First-principles data

crystal  symmetry  theory  constant-volume heat capacity at 50 K [J/(mol K)]  constant-volume heat capacity at 100 K [J/(mol K)]  constant-volume heat capacity at 200 K [J/(mol K)]  constant-volume heat capacity at 298 K [J/(mol K)]  constant-volume heat capacity at 600 K [J/(mol K)]  constant-volume heat capacity at 1000 K [J/(mol K)]  measured
BeZnSe₂  Cm  DFT (r2SCAN)  23.6  51.2  77.2  87.6  96.4  98.4  -
Ni₂SrTeO₆  R3  r2SCAN+U  28  81  155  194  232  243  -
In₃PS₃  Pmn2₁  r2SCAN+rVV10  56.0  97.3  142.8  158.9  170.1  172.9  -
PbTeO₃  P4₁  DFT (r2SCAN)  36.5  63.0  90.0  103.5  118.0  122.0  -
NaLaC₂O₆  Pmc2₁  DFT (r2SCAN)  31  85  135  161  208  231  -
Gd5V2O12  C2  r2SCAN+U  59  156  300  374  443  462  -
CoMgSrF₆  P3̄1c  r2SCAN+U  37.8  92.7  163.8  191.7  215.1  221.4  -
RbLa9Ir4O24  I4/m  DFT (r2SCAN)  182  388  650  775  897  927  -
Pd₂CaSi₂  I4/mmm  DFT (r2SCAN)  29.5  69.5  104.0  114.5  122.0  123.5  -
orthorhombic CrSmO₃  -  r2SCAN+U  12.5  35.5  74.5  95.5  116.0  121.5  -
Sr2BiVO6  Cmc21  DFT (r2SCAN)  49  104  168  199  233  243  -
Zn₄Y₈Ba₅O₂₁  I4/m  DFT (r2SCAN)  148  384  676  798  904  931  -
Ir₂O₂F₃  C2/c  DFT (r2SCAN)  18.2  54.6  105.0  132.3  161.0  169.4  -
MgIn2Te4  I-4  r2SCAN+rVV10  83.3  132.3  161.0  168.0  172.9  174.3  -
CuBiO₂  P2₁/m  r2SCAN+rVV10  24.8  47.6  72.0  83.6  94.8  98.0  -
3R-MoSe₂  -  r2SCAN+rVV10  14.4  39.3  61.8  68.4  73.2  74.1  MoSe2 (P63/mmc): heat capacity = 70.6 J/(mol K) (298.15 K)
RbMoS₂O₈  P3̄  r2SCAN+U  53  101  160  198  257  282  -
Sc₂Te₃  P2₁/m  r2SCAN+rVV10  50.0  90.0  113.5  119.5  123.5  124.0  -
SrZn(OH)₄·H₂O  P1̄  DFT (r2SCAN)  36  84  148  187  240  269  -
Al₈Cu₄Y  I4/mmm  DFT (r2SCAN)  52  159  260  292  316  321  -
SrKPS₄  Pnma  r2SCAN+rVV10  54.6  98.7  137.9  154.0  168.7  172.2  -
Zr₃GeO  Cmcm  DFT (r2SCAN)  21.0  63.0  100.5  112.5  121.5  123.5  -
MgHg3S4  P-43m  r2SCAN+rVV10  75.2  120.8  168.8  184.0  195.2  198.4  -
AlSr₂SbTe₅  Cmc2₁  r2SCAN+rVV10  118.8  178.2  208.8  216.9  222.3  224.1  -